Computed values

| formula | theory | adsorption energy of intact CH4 (r²SCAN) [eV] |
|---|---|---|
| chalcopyrite AgGaTe2(110) slab | r2SCAN | -0.08 |